Calculated properties

[r²SCAN+rVV10] hexagonal TaV3Se8 (tantalum vanadium selenide) (P-6m2): d ln μ/d ln V of the magnetic moment μ = 0.50, bulk modulus B = 33.4 GPa